{"compound": "Ag3Mg2PtO6", "space_group": "C2/m", "system": "at 300 K", "method": "r²SCAN", "median speed (heat carriers along the worst direction) [km/s]": 1.8, "median lifetime (heat carriers along the worst direction) [ps]": 29}
{"compound": "Ti6Ta3Pb4C6Sb2(001) surface", "space_group": "C2/m", "method": "r²SCAN", "remark": "on (001), next to Pb", "barrier to splitting gaseous H2O in r2SCAN [eV]": 1.90, "barrier to splitting adsorbed H2O in r2SCAN [eV]": 2.02, "transition-state energy for splitting H2O in r2SCAN [eV]": 1.90, "energy of H2O's fragments side by side in r2SCAN [eV]": 1.88}
{"compound": "NbI5", "space_group": "P-1", "system": "on the r2SCAN+rVV10 structure", "method": "QSGW with the vertex", "calculated band gap [eV]": 1.49, "expt.": "NbI5 (phase not stated): band gap = 1.0 eV"}
{"compound": "Cs2U2O7", "space_group": "C2/m", "system": "at 300 K", "method": "r²SCAN", "median speed (heat carriers along the worst direction) [km/s]": 1.5, "median lifetime (heat carriers along the worst direction) [ps]": 2.6}
{"compound": "Al(110) (Fm-3m)/Ca3WO6(10-1) (P21/c) interface, fit 3", "method": "r2SCAN+rVV10", "remark": "this method failed a lab check: work of separation", "work of separation [J/m²]": 1.61}
{"compound": "B2 OsAl", "method": "r²SCAN", "electrons per atom (filled shells, Os 5d)": 7.3, "band centre from the Fermi level (filled shells, Os 5d) [eV]": -2.47, "electrons per atom (filled shells, Al 3p)": 2.1, "band centre from the Fermi level (filled shells, Al 3p) [eV]": -4.26}
{"compound": "Ca3Zn2Sn3", "space_group": "Cmcm", "method": "r²SCAN", "mean interband ε2 from 800 to 2500 nm": 20}
{"compound": "LiAlMo2O8(001) surface", "space_group": "P-1", "system": "against: CdTe", "method": "HSE06, as a correction to r2SCAN+rVV10", "remark": "about 1.6 eV more on a face of like energy", "surface ionisation energy by HSE06 [eV]": 8.53, "surface electron affinity by HSE06 [eV]": 3.51}
{"compound": "La2PtAs", "space_group": "Cmcm", "method": "r2SCAN+rVV10", "remark": "metallic, and in good metals electrons carry most of the heat", "bulk over shear modulus": 2.79, "longitudinal sound speed [km/s]": 3.72, "transverse sound speed [km/s]": 1.83, "mean sound speed [km/s]": 2.06, "Debye temperature [K]": 203, "minimum lattice thermal conductivity [W/(m K)]": 0.45}
{"compound": "BaMgAl2Si", "space_group": "Imm2", "method": "r²SCAN", "quadrupole coupling size (Mg) [MHz]": 4.20, "highest NQR line (Mg) [MHz]": 1.26, "field gradient Vzz (Si) [×10²¹ V/m²]": -3.53, "field gradient's asymmetry (Si)": 0.26}
{"compound": "MgUB2O7", "space_group": "Pbcm", "method": "r2SCAN shifted to the HSE06 gap+SOC", "onset of direct absorption at 1 per μm [eV]": 4.15, "calculated onset above band gap [eV]": 0.10, "onset of direct absorption at 10 per μm [eV]": 4.63, "direct absorption at 589 nm [per μm]": 0.00, "efficiency of an ideal solar cell 0.5 μm thick by direct absorption [%]": 0.0}
{"compound": "Ag3TeSe3F", "space_group": "R3m", "method": "LDA", "hole mass (harmonic mean over directions) [m_e]": 0.553}